Compound; Symmetry; System; Method; Remark; Result
La2Zr2SiO9; C2/m; -; r²SCAN; -; "ρ 5.423 g/cm^3; mean nearest-neighbor separation 1.934 angstrom; unit cell dimension a 17.46 angstrom; b-axis length 6.103 angstrom; lattice parameter c 7.803 angstrom; angle β between the conventional lattice vectors a and c 111.3 deg"
AlSb0.6875As0.3125/InSb0.0625As0.9375 (substrate: InAs(110)); -; -; HSE06+SOC; -; "electron barrier from the first layer into the second layer -1.273 eV; hole barrier from the first layer into the second layer 0.011 eV; calculated bandgap of the first layer 1.482 eV; calculated bandgap of the second layer 0.221 eV"
amorphous La0.55Si0.36Y0.09OxNy (N/(N+O) = 0.2); -; -; r²SCAN; a learned potential made the glass; energy of formation -3.053 eV/atom
tetragonal Cs3Ca2H7; I4/mmm; -; r²SCAN; -; compression modulus 19 GPa
hexagonal La6CuTe2; P-62m; -; r2SCAN+rVV10; -; total magnetic moment per atom 0.1 μB per atom
cubic RbMg4Mn6O15; Im-3m; (110)-oriented surface, terminated by RbMg2O2 (out of RbMg2O3) over 2 Mn and, on the other side, terminated by O (out of RbMg2O3) over 2 Mn; r²SCAN; -; "average surface formation energy 1.47 J/m²; average tensile surface stress (τ11 + τ22)/2 0.3 N/m"
tetragonal V2PtGa; P4/mmm; -; r²SCAN; -; "Drude plasma frequency 5.02 eV; rms band velocity at the Fermi level 4.28 ×10⁵ m/s; ρλ 9.06 ×10⁻¹⁶ Ω m²; lowest Drude plasma frequency 4.56 eV; maximum Drude plasma frequency 5.23 eV; ρλ product along the best axis 8.53 ×10⁻¹⁶ Ω m²"
zavaritskite (BiOF); P4/nmm; -; r2SCAN+rVV10; -; compression modulus 108 GPa
rhombohedral Na4HgBi2; R-3m; -; HSE; -; "calculated minimum direct band gap 0.77 eV; calculated E_gap with SO coupling 0.00 eV"
orthorhombic CsPtUSe3; Cmcm; -; r2SCAN+rVV10; -; "minimum Pt–Se interatomic distance 2.49 angstrom; minimum U–Se interatomic distance 2.81 angstrom; minimum Cs–Se interatomic distance 3.58 angstrom"
orthorhombic rubidium chromate; Pnma; -; r²SCAN; -; ωLO,max 976 cm⁻¹
monoclinic La2Ru2Ga; C2/c; -; r²SCAN; -; "CIE L* 79; a* value 0.00; b* value -1; chroma C* 1"